DFT results

At the r2SCAN meta-GGA level, Ba3Ga2Ge4 (space group P31m) shows a cell volume V (9 atoms) of 251.0 Å³. According to DFT (PBEsol), Cd2 O8 Pd2 Pt1 (space group #12) has a cell volume V (26 atoms) of 325.9 Å³. At the MACE-MPA-0 (machine-learned potential) level, As3 Mo4 P1 (space group #6) shows a cell volume V of 126.3 Å³ and a number of formula units Z of 1. At the OFR2 level, La3 Pd4 Zn4 (space group #71) shows a cell volume V of 439.5 Å³ and a number of formula units Z of 2. At the DFT (PBEsol) level, Hg2 Mg5 Se7 (space group #160) shows a cell volume V (hexagonal axes) of 1132 Å³ and a number of atoms in the cell of 42. According to MACE-MPA-0 (machine-learned potential), Ag3SbO4 (space group P-43n) has a cell volume V (16 atoms) of 256.1 Å³. At the r2SCAN+rVV10 level, C5H7N3S (space group #14) shows a cell volume V of 619.5 Å³ and a number of formula units Z of 4. According to r2SCAN meta-GGA, Mg16Hf15CoB64 (space group P6/mmm) has a cell volume V (Z = 1) of 937.9 Å³. At the r2SCAN+SOC level, Sc2BiS (space group C2/m) shows a cell volume V of 174.9 Å³, a number of formula units Z of 2 and a volume per atom of 21.87 Å³. According to r2SCAN meta-GGA, Ba1 Cu3 Ga5 (space group #127) has a cell volume V (Z = 8) of 1284 Å³ and a volume per atom of 17.83 Å³. At the HSE06 hybrid DFT level, Ba2 H3 N3 Sr4 (space group #12) shows a cell volume V (Z = 2) of 497.1 Å³. At the r2SCAN+rVV10 level, Au1 Bi1 Ca1 (space group #186) shows a cell volume V of 154.0 Å³, a number of atoms in the cell of 6 and a volume per atom of 25.67 Å³. According to HSE06 hybrid DFT, Li2 Mn1 S4 Si1 (space group #82) has a cell volume V (16 atoms) of 322.7 Å³. According to r2SCAN+rVV10, fresnoite-type barium titanium germanate (space group #100) has a cell volume V (Z = 2) of 405.1 Å³. At the DFT (PBE) level, GdHO (gadolinium oxyhydride) (space group #216) shows a cell volume V (12 atoms) of 156.5 Å³. According to r2SCAN meta-GGA, B1 Sc5 Se4 (space group #12) has a cell volume V (20 atoms) of 388.6 Å³.